Formula; Symmetry; Functional; Result
orthorhombic Eu2Ge; Pnma; r2SCAN; "V_zz(Ge) 1.43 ×10²¹ V/m²; asymmetry parameter η of the Ge EFG tensor 0.25; magnitude of the Ge quadrupole coupling constant 6.80 MHz; highest pure quadrupole resonance frequency of germanium 1.13 MHz"
tetragonal LaPd2Ga2; P4/nmm; r2SCAN; "V_zz(La) 2.34 ×10²¹ V/m²; asymmetry parameter η of the La EFG tensor 0.00; magnitude of the La quadrupole coupling constant 11.7 MHz; highest pure quadrupole resonance frequency of lanthanum 2.50 MHz"
monoclinic KBiBeF6; P21/m; r2SCAN; "V_zz(K) 0.68 ×10²¹ V/m²; asymmetry parameter η of the K EFG tensor 0.89; magnitude of the K quadrupole coupling constant 0.992 MHz; highest pure quadrupole resonance frequency of potassium 0.558 MHz; V_zz(Bi) 7.13 ×10²¹ V/m²; asymmetry parameter η of the Bi EFG tensor 0.95"
KTl2AuO2; Pnnm; r2SCAN+rVV10; "V_zz(K) 4.49 ×10²¹ V/m²; asymmetry parameter η of the K EFG tensor 0.54; magnitude of the K quadrupole coupling constant 6.55 MHz; highest pure quadrupole resonance frequency of potassium 3.43 MHz; V_zz(Tl) 45.1 ×10²¹ V/m²; asymmetry parameter η of the Tl EFG tensor 0.31"
rhombohedral Zr3Pd4; R-3; r2SCAN; "V_zz(Zr) -2.44 ×10²¹ V/m²; asymmetry parameter η of the Zr EFG tensor 0.22; magnitude of the Zr quadrupole coupling constant 10.4 MHz; highest pure quadrupole resonance frequency of zirconium 3.08 MHz"
tetragonal La2YP3; I4/mmm; r2SCAN+rVV10; "V_zz(La) 2.05 ×10²¹ V/m²; asymmetry parameter η of the La EFG tensor 0.00; magnitude of the La quadrupole coupling constant 10.2 MHz; highest pure quadrupole resonance frequency of lanthanum 2.19 MHz; V_zz(Y) -3.49 ×10²¹ V/m²; asymmetry parameter η of the Y EFG tensor 0.00"
monoclinic Na3InV2O8; C2/m; r2SCAN; "V_zz(In) -2.32 ×10²¹ V/m²; asymmetry parameter η of the In EFG tensor 0.20; magnitude of the In quadrupole coupling constant 43.4 MHz; highest pure quadrupole resonance frequency of indium 7.21 MHz; V_zz(V) -1.05 ×10²¹ V/m²; asymmetry parameter η of the V EFG tensor 0.23"
Ba2GeSi2; C2/m; r2SCAN; "V_zz(Ge) 11.8 ×10²¹ V/m²; asymmetry parameter η of the Ge EFG tensor 0.92; magnitude of the Ge quadrupole coupling constant 56.0 MHz; highest pure quadrupole resonance frequency of germanium 8.66 MHz"
C30H30Dy2N2O16; P-1; r2SCAN+rVV10; "V_zz(N) -7.25 ×10²¹ V/m²; asymmetry parameter η of the N EFG tensor 0.13; magnitude of the N quadrupole coupling constant 3.58 MHz; highest pure quadrupole resonance frequency of nitrogen 2.80 MHz"
Na3MgHP2O8; P-1; r2SCAN; "V_zz(Mg) -0.85 ×10²¹ V/m²; asymmetry parameter η of the Mg EFG tensor 0.29; magnitude of the Mg quadrupole coupling constant 4.11 MHz; highest pure quadrupole resonance frequency of magnesium 1.21 MHz; V_zz(H) -0.34 ×10²¹ V/m²; asymmetry parameter η of the H EFG tensor 0.94"
Cs5As2Cl2; Cmce; r2SCAN+rVV10; "V_zz(As) -23.8 ×10²¹ V/m²; asymmetry parameter η of the As EFG tensor 0.44; magnitude of the As quadrupole coupling constant 179 MHz; highest pure quadrupole resonance frequency of arsenic 92.5 MHz; V_zz(Cl) 0.55 ×10²¹ V/m²; asymmetry parameter η of the Cl EFG tensor 0.15"
CuCr4GeS8; F-43m; r2SCAN; "V_zz(Cu) 0.00 ×10²¹ V/m²; V_zz(Cr) -1.36 ×10²¹ V/m²; asymmetry parameter η of the Cr EFG tensor 0.00; magnitude of the Cr quadrupole coupling constant 4.93 MHz; highest pure quadrupole resonance frequency of chromium 2.46 MHz; V_zz(Ge) 0.00 ×10²¹ V/m²"
monoclinic B4O5F2; C2/m; r2SCAN+rVV10; "V_zz(F) 13.4 ×10²¹ V/m²; asymmetry parameter η of the F EFG tensor 0.70"
hexagonal ThPtGa; P-62m; r2SCAN; "V_zz(Th) -18.1 ×10²¹ V/m²; magnitude of the Th quadrupole coupling constant 1361 MHz; highest pure quadrupole resonance frequency of thorium 407 MHz; V_zz(Ga) -3.94 ×10²¹ V/m²; asymmetry parameter η of the Ga EFG tensor 0.68"
Na2MnP5O15; P21/m; r2SCAN+U; "V_zz(Na) 1.17 ×10²¹ V/m²; asymmetry parameter η of the Na EFG tensor 0.49; magnitude of the Na quadrupole coupling constant 2.93 MHz; highest pure quadrupole resonance frequency of sodium 1.52 MHz; V_zz(Mn) -3.91 ×10²¹ V/m²; asymmetry parameter η of the Mn EFG tensor 0.23"
monoclinic LiCoF4; P21/c; r2SCAN+U; "V_zz(Li) 0.028 ×10²¹ V/m²; asymmetry parameter η of the Li EFG tensor 0.95; magnitude of the Li quadrupole coupling constant 0.027 MHz; highest pure quadrupole resonance frequency of lithium 0.015 MHz; V_zz(Co) 14.9 ×10²¹ V/m²; asymmetry parameter η of the Co EFG tensor 0.06"
orthorhombic Ca2Mg5Ag4; Fmmm; r2SCAN; "V_zz(Ca) 2.32 ×10²¹ V/m²; asymmetry parameter η of the Ca EFG tensor 0.15; magnitude of the Ca quadrupole coupling constant 2.28 MHz; highest pure quadrupole resonance frequency of calcium 0.488 MHz; V_zz(Ag) -2.43 ×10²¹ V/m²; asymmetry parameter η of the Ag EFG tensor 0.52"
monoclinic C12H10CuN4O4; P21/c; r2SCAN+rVV10; "V_zz(Cu) 6.98 ×10²¹ V/m²; asymmetry parameter η of the Cu EFG tensor 0.82; magnitude of the Cu quadrupole coupling constant 37.1 MHz; highest pure quadrupole resonance frequency of copper 20.5 MHz"
MgAg5; P-62m; r2SCAN; V_zz(Mg) -0.03 ×10²¹ V/m²
MgHfPd6; P4/mmm; r2SCAN; "V_zz(Mg) 0.15 ×10²¹ V/m²; asymmetry parameter η of the Mg EFG tensor 0.00; magnitude of the Mg quadrupole coupling constant 0.730 MHz; highest pure quadrupole resonance frequency of magnesium 0.219 MHz; V_zz(Hf) -1.46 ×10²¹ V/m²; asymmetry parameter η of the Hf EFG tensor 0.00"
rhombohedral RaSiH6; R-3m; r2SCAN; "V_zz(Ra) -2.19 ×10²¹ V/m²; asymmetry parameter η of the Ra EFG tensor 0.00; V_zz(Si) -0.99 ×10²¹ V/m²; asymmetry parameter η of the Si EFG tensor 0.00; V_zz(H) 0.99 ×10²¹ V/m²; asymmetry parameter η of the H EFG tensor 0.23"
KCo2SbCl8; R-3; r2SCAN+U+rVV10; "V_zz(K) 0.59 ×10²¹ V/m²; asymmetry parameter η of the K EFG tensor 0.00; magnitude of the K quadrupole coupling constant 0.863 MHz; highest pure quadrupole resonance frequency of potassium 0.431 MHz; V_zz(Co) 0.85 ×10²¹ V/m²; asymmetry parameter η of the Co EFG tensor 0.00"
cubic Ba4GaNb3O12; Im-3m; r2SCAN; "V_zz(Ba) -3.05 ×10²¹ V/m²; asymmetry parameter η of the Ba EFG tensor 0.00; magnitude of the Ba quadrupole coupling constant 17.4 MHz; highest pure quadrupole resonance frequency of barium 8.69 MHz; V_zz(Ga) 0.00 ×10²¹ V/m²; V_zz(Nb) 1.07 ×10²¹ V/m²"
monoclinic SrAgCrF6; P21/c; r2SCAN+U; "V_zz(Cr) -0.44 ×10²¹ V/m²; asymmetry parameter η of the Cr EFG tensor 0.81; magnitude of the Cr quadrupole coupling constant 1.58 MHz; highest pure quadrupole resonance frequency of chromium 0.873 MHz"
tetragonal Ta5Cu4Ge4; I4/m; r2SCAN; "V_zz(Cu) -0.94 ×10²¹ V/m²; asymmetry parameter η of the Cu EFG tensor 0.27; magnitude of the Cu quadrupole coupling constant 5.01 MHz; highest pure quadrupole resonance frequency of copper 2.53 MHz; V_zz(Ge) 2.55 ×10²¹ V/m²; asymmetry parameter η of the Ge EFG tensor 0.06"
Co5Ni; Cmmm; r2SCAN; "V_zz(Ni) -1.16 ×10²¹ V/m²; asymmetry parameter η of the Ni EFG tensor 0.22; magnitude of the Ni quadrupole coupling constant 4.53 MHz; highest pure quadrupole resonance frequency of nickel 2.28 MHz"
tetragonal Sc5Ag; P4/mmm; r2SCAN; "V_zz(Ag) -6.03 ×10²¹ V/m²; asymmetry parameter η of the Ag EFG tensor 0.00"
tetragonal CaMnGa3; I-4m2; r2SCAN; "V_zz(Ca) 0.71 ×10²¹ V/m²; asymmetry parameter η of the Ca EFG tensor 0.00; magnitude of the Ca quadrupole coupling constant 0.704 MHz; highest pure quadrupole resonance frequency of calcium 0.151 MHz; V_zz(Mn) -3.03 ×10²¹ V/m²; asymmetry parameter η of the Mn EFG tensor 0.00"
orthorhombic ZrPt4Zn3; Pmma; r2SCAN; "V_zz(Zr) -3.85 ×10²¹ V/m²; asymmetry parameter η of the Zr EFG tensor 0.02; magnitude of the Zr quadrupole coupling constant 16.4 MHz; highest pure quadrupole resonance frequency of zirconium 4.91 MHz"
triclinic RaFe2F7; P-1; r2SCAN+U; "V_zz(Ra) -11.5 ×10²¹ V/m²; asymmetry parameter η of the Ra EFG tensor 0.67"
tetragonal Ba2Sr2Pd; P4/mmm; r2SCAN; "V_zz(Ba) -8.03 ×10²¹ V/m²; asymmetry parameter η of the Ba EFG tensor 0.15; magnitude of the Ba quadrupole coupling constant 45.8 MHz; highest pure quadrupole resonance frequency of barium 23.0 MHz; V_zz(Pd) -2.39 ×10²¹ V/m²; asymmetry parameter η of the Pd EFG tensor 0.00"
Be2Te7Cl6; Pnnm; r2SCAN+rVV10; "V_zz(Be) -0.22 ×10²¹ V/m²; asymmetry parameter η of the Be EFG tensor 0.84; magnitude of the Be quadrupole coupling constant 0.278 MHz; highest pure quadrupole resonance frequency of beryllium 0.154 MHz"